At the r²SCAN+rVV10 level, S₃Se₃Sn₂Ti (R3) shows a volume of the conventional unit cell (hexagonal axes, Z = 3) of 644.0 Å³.
At the r2SCAN meta-GGA level, BeK₃Sb₃Zn₂ (P6̄2m) shows a volume of the conventional unit cell of 271.8 Å³ and a number of formula units Z of 1.
According to DFT (PBEsol), Sb₁₆Si₇TcZn₈ (I4̄) has a volume of the conventional unit cell (64 atoms) of 1729 Å³ and a volume per atom of 27.02 Å³.
According to optB88-vdW, InBi2Se4 (R-3m) has a volume of the conventional unit cell (hexagonal axes, Z = 3) of 609.6 Å³.
At the r2SCAN meta-GGA level, F₆Rb₃Y (P2₁/c) shows a volume of the conventional unit cell (20 atoms) of 416.4 Å³ and a volume per atom of 20.82 Å³.
At the PET-OMat-S (machine-learned potential) level, BaCu₂HfSe₄ (I222) shows a volume of the conventional unit cell (16 atoms) of 443.3 Å³ and a volume per atom of 27.71 Å³.
At the DFT (PBEsol) level, Al₂MoRu₃ (P4/mmm) shows a volume of the conventional unit cell (Z = 1) of 81.66 Å³.
At the WC level, InGa2As2Sb (P3m1) shows a volume of the conventional unit cell of 162.6 Å³ and a number of atoms in the cell of 6.